Calculated properties

CsCl-type ScRu was studied in DFT (PBEsol), where its bulk elastic modulus equals 157 GPa.